Simulation summary

YInSn (P3m1, No. 156) / DFT-r2SCAN / resistivity times mean free path along worst axis 110 ×10⁻¹⁶ Ω m²
CrRh$_4$CuGa$_2$ (P4/mmm, No. 123) / DFT-r2SCAN / resistivity times mean free path along worst axis 22.1 ×10⁻¹⁶ Ω m²
Mg$_6$Pd$_5$In (Immm, No. 71) / DFT-r2SCAN / resistivity times mean free path along worst axis 12.6 ×10⁻¹⁶ Ω m²
CaIr$_2$O$_6$ (Pnma, No. 62) / DFT-r2SCAN / resistivity times mean free path along worst axis 441 ×10⁻¹⁶ Ω m²
Pt7Ag3 (Amm2) / DFT-r2SCAN / resistivity times mean free path along worst axis 20.5 ×10⁻¹⁶ Ω m²
V$_3$Fe$_2$Al$_2$ (R$\bar{3}$m, No. 166) / DFT-r2SCAN / resistivity times mean free path along worst axis 120 ×10⁻¹⁶ Ω m²
Ca$_5$AgZn$_4$ (P4/mmm, No. 123) / DFT-r2SCAN / resistivity times mean free path along worst axis 13.1 ×10⁻¹⁶ Ω m²
SrZr$_2$F$_{11}$ (Ibam, No. 72) / DFT-r2SCAN / resistivity times mean free path along worst axis 174 ×10⁻¹⁶ Ω m² / spin polarisation of current -100 %
Ca$_2$NiRh$_4$As$_3$ (P$\bar{4}$m2, No. 115) / DFT-r2SCAN / resistivity times mean free path along worst axis 26.9 ×10⁻¹⁶ Ω m² / spin polarisation of current 33 %
Sr$_2$Ir$_4$AlSi$_3$ (P$\bar{4}$m2, No. 115) / DFT-r2SCAN / resistivity times mean free path along worst axis 28.6 ×10⁻¹⁶ Ω m²
Sc$_3$CoGa (Fmmm, No. 69) / DFT-r2SCAN / resistivity times mean free path along worst axis 34.8 ×10⁻¹⁶ Ω m²
Sr$_2$Ir$_4$Sn$_3$Sb (P$\bar{4}$m2, No. 115) / DFT-r2SCAN / resistivity times mean free path along worst axis 54.7 ×10⁻¹⁶ Ω m²
Cu10Ge3 (P63/m) / DFT-r2SCAN / resistivity times mean free path along worst axis 14.5 ×10⁻¹⁶ Ω m²
Sr$_4$MgAu (P2$_1$/m, No. 11) / DFT-r2SCAN / resistivity times mean free path along worst axis 41.9 ×10⁻¹⁶ Ω m² / spin polarisation of current -1 %
CaAg$_2$Au (Cmcm, No. 63) / DFT-r2SCAN / resistivity times mean free path along worst axis 27.3 ×10⁻¹⁶ Ω m²
Sn$_2$Bi (Fmmm, No. 69) / r2SCAN+rVV10 / resistivity times mean free path along worst axis 12.0 ×10⁻¹⁶ Ω m²